Calculated properties

MnCuAuZn [F-43m] by r2SCAN => L* 85, a* value 3, color parameter b* 34, chroma C* 34
orthorhombic TiZr$_{5}$ [Amm2, no. 38] by r2SCAN => L* 83, a* value 0.00, color parameter b* 1, chroma C* 1
Y5Ag4Zn [P4/mmm] by r2SCAN => L* 73, a* value 2, color parameter b* 10, chroma C* 10
tetragonal Au$_{4}$PdMg$_{5}$ [P4/mmm, no. 123] by r2SCAN => L* 94, a* value 0.00, color parameter b* 3, chroma C* 3